Calculated properties

Task: estimate the r2SCAN with HSE06 band edges result for the point defect Sb_Ge in orthorhombic Cu2CdGeS4 (growth conditions most conducive to defect formation).
Answer: formation energy with Fermi level at valence band top (charge +1) 0.49 eV, formation energy with Fermi level at valence band top (charge 0) 1.40 eV and formation energy with Fermi level at valence band top (charge -1) 2.80 eV

Q: What does LAK give for TlGaSeTe (P-6m2) (remark: doubtful: it includes the strain energy of another functional's geometry)?
A: The energy of formation is -0.25 eV per atom.